First-principles data

r2SCAN+D3(BJ) gives As$_2$Se$_3$ (P$\bar{3}$m1) (+2.4% (0001) biaxial strain) a lowest optical phonon at the zone centre (negative if imaginary) of -47.63 cm⁻¹.
r2SCAN gives Al$_2$O$_3$ (C2/m) an elastic constant (C46) of -47.2 GPa.